First-principles data

[r2SCAN+rVV10] Te8S (space group C2): density = 5.82 g/cm³, energy above competing phases = 22 meV/atom, cohesive energy = 2.55 eV/atom
[DFT (r2SCAN)] ordered Mg0.6Cd0.4O (space group R-3m): density = 5.84 g/cm³, energy above competing phases = 71 meV/atom, cohesive energy = 4.36 eV/atom
[DFT (r2SCAN)] Sc3O4 (space group P-1): density = 3.65 g/cm³, energy above competing phases = 85 meV/atom, cohesive energy = 6.94 eV/atom
[a learned potential] amorphous Si77Al23 oxynitride with 8% N: density = 2.363 g/cm³, number density = 70.794 atoms/nm³, mean coordination of the cations = 4.026
[r2SCAN+U] MgVSiO4 (space group Imma): density = 4.00 g/cm³, energy above competing phases = 32 meV/atom
[r2SCAN+D4] zavaritskite (bismuth oxyfluoride): density = 9.40 g/cm³, energy above competing phases = -28 meV/atom; vs experiment: density 9 g/cm³ (zavaritskite, synthetic)
[DFT-PBEsol] HoSb2O4Cl (space group P4/mmm): density = 6.934 g/cm³, mean distance to the nearest neighbour = 2.313 Å, lattice constant a = 3.755 Å, lattice constant c = 8.626 Å, mean distance from the Sb site to its 4 nearest neighbours = 2.154 Å
[r2SCAN+rVV10] amorphous Si0.59Mg0.41O0.862N0.485 (remark: a learned potential made the glass): density = 2.876 g/cm³, Young's modulus = 144.026 GPa, mean coordination of the cations = 4.319, mean bond length = 1.858 Å, formation energy = -2.286 eV/atom
[DFT (r2SCAN)] Sc3B5Bi (space group P-3m1): density = 5.61 g/cm³, cohesive energy = 5.81 eV/atom, states at Fermi level = 0.341 per eV per atom
[DFT (r2SCAN)] PbHfTiSnO6 (space group R3m): density = 8.00 g/cm³, energy above competing phases = 98 meV/atom, cohesive energy = 6.02 eV/atom
[a learned potential] amorphous Si55Ta45 oxide: density = 4.301 g/cm³, number density = 63.035 atoms/nm³, mean coordination of the cations = 4.545
[r2SCAN+U] AgCu2F6 (space group C2/m): density = 5.05 g/cm³, energy above competing phases = 21 meV/atom
[r2SCAN+rVV10] amorphous In55Ga45 oxide (remark: a learned potential made the glass): density = 6.324 g/cm³, Young's modulus = 117.886 GPa, mean coordination of the cations = 5.233, mean bond length = 2.056 Å, formation energy = -1.885 eV/atom
[DFT (r2SCAN)] LiPdGe (space group P63/mmc): density = 7.01 g/cm³, energy above competing phases = 23 meV/atom, cohesive energy = 3.70 eV/atom, states at Fermi level = 0.31 per eV per atom
[r2SCAN+U] NiIn3O6 (space group Pa-3): density = 6.79 g/cm³, energy above competing phases = 75 meV/atom
[r2SCAN+rVV10] amorphous Ge6Si28Te19Se47 (at.%) (remark: a learned potential made the glass): density = 3.759 g/cm³, Young's modulus = 13.418 GPa, mean coordination = 2.670, mean bond length = 2.378 Å, formation energy = -0.263 eV/atom
[r2SCAN+rVV10] amorphous (SiO2)0.785(La2O3)0.105(SrO)0.11 (remark: a learned potential made the glass): density = 3.43 g/cm³
[DFT (r2SCAN)] NiPdO2 (space group R-3m): density = 7.67 g/cm³, energy above competing phases = -20 meV/atom, cohesive energy = 4.51 eV/atom, states at Fermi level = 0.39 per eV per atom
[DFT (r2SCAN)] ordered Na0.5K0.5In0.5Ga0.5F3 (space group F-43m): density = 4.175 g/cm³, mean distance to the nearest neighbour = 2.144 Å, lattice constant a = 8.309 Å, mean distance from In to its 12 nearest neighbours = 2.943 Å, mean distance from K to its 12 nearest neighbours = 2.943 Å
[r2SCAN+D3(BJ)] zirconium ditelluride (ZrTe2) (space group R-3m): density = 5.999 g/cm³, mean distance to the nearest neighbour = 2.904 Å, lattice constant a = 3.986 Å, lattice constant c = 20.91 Å, mean distance from the Zr site to its 6 nearest neighbours = 2.904 Å; vs experiment: ZrTe2 (P-3m1): density 6.38 g/cm³
[DFT (r2SCAN)] Zr5O2 (space group C2/c): density = 6.77 g/cm³, energy above competing phases = 6 meV/atom, cohesive energy = 6.58 eV/atom, states at Fermi level = 0.34 per eV per atom
[DFT-PBEsol] La2MgGeO6 (space group P2_1/c): density = 6.70 g/cm³, energy above competing phases = -33 meV/atom
[DFT (r2SCAN)] InGaTe (space group Imma): density = 6.01 g/cm³, energy above competing phases = 117 meV/atom, cohesive energy = 2.71 eV/atom, states at Fermi level = 0.18 per eV per atom
[hybrid DFT (HSE06)] CsRbAgAs (space group P2_1/m): density = 4.654 g/cm³, mean distance to the nearest neighbour = 3.101 Å, lattice constant a = 6.675 Å, lattice constant b = 6.404 Å, lattice constant c = 6.978 Å, β of the conventional cell = 106.3 °